We ran rev-vdW-DF2 on CrSe2 in P-3m1 and found that its cell volume (3 atoms) is 59.33 Å³.
We ran HSE on KZnAs in P4/nmm and found that its volume of the unit cell (Z = 2) is 147.8 Å³ and its volume per atom is 24.63 Å³.
When BaCuSb in P63/mmc is calculated with r²SCAN, the unit cell volume is 175.4 Å³, the number of formula units Z is 2 and the volume per atom is 29.23 Å³.
We ran r²SCAN on trigonal Al2In4P3Sb3 in P3m1 and found that its volume of the unit cell is 341.4 Å³ and its number of formula units Z is 1.
When Ra3CaSn2O6 in P-3m1 is calculated with r²SCAN, the volume of the unit cell is 242.0 Å³ and the number of atoms in the cell is 12.
We ran r²SCAN on orthorhombic Mn19Co4S14 in Amm2 and found that its unit cell volume (Z = 4) is 2827 Å³ and its volume per atom is 19.10 Å³.
We ran PET-OMat-S (machine-learned potential) on rhombohedral CoIr4 in R-3m and found that its unit cell volume (hexagonal axes, 15 atoms) is 208.5 Å³.
When rhombohedral ZnHg4S4Se in R3m is calculated with r2SCAN+rVV10, the cell volume (hexagonal axes) is 747.8 Å³ and the number of formula units Z is 3.
We ran GGA-PBEsol on rhombohedral CrCuSe2 in R3m and found that its unit cell volume (hexagonal axes) is 221.2 Å³ and its number of formula units Z is 3.
We ran rev-vdW-DF2 on monoclinic HfTe3 in P2_1/m and found that its volume of the unit cell (Z = 2) is 239.4 Å³.
When MgZn4Te5 in P3m1 is calculated with HSEsol, the unit cell volume is 578.8 Å³ and the number of formula units Z is 2.
We ran r²SCAN on AgPtPS2 in Cmc21 and found that its conventional cell volume is 367.6 Å³ and its number of atoms in the cell is 20.
We ran PET-OMat-S (machine-learned potential) on AgAsO3 in R-3 and found that its volume of the conventional unit cell (hexagonal axes, Z = 6) is 375.8 Å³ and its volume per atom is 12.53 Å³.
We ran LDA on alpha-cristobalite SiO2 and found that its unit-cell volume is 151.7 Å³ and its number of atoms in the cell is 12.
We ran optB86b-vdW on orthorhombic Ca2Ge and found that its volume of the conventional unit cell is 325.1 Å³ and its number of atoms in the cell is 12.
We ran MACE-MPA-0 (machine-learned potential) on KAlGeO4 in P31c and found that its unit cell volume (14 atoms) is 225.4 Å³ and its volume per atom is 16.10 Å³.